With DFT-r2SCAN, we obtain for WNi5Pt6 in Immm a net magnetic moment of 1.98 μB/formula unit. With r2SCANh, we obtain for Bi6 Mo1 O12 in R-3 a total spin moment of 0.00 μB/formula unit. Calculations on MnTaO4 in P-1 with r2SCAN+U yield a net magnetisation of 0.00 μB per formula unit. With DFT-PBEsol, we obtain for O8 Ta1 Ti1 Zr2 in C2/m (remark: another spin order may be lower) a net moment per formula unit of 0.93 μB.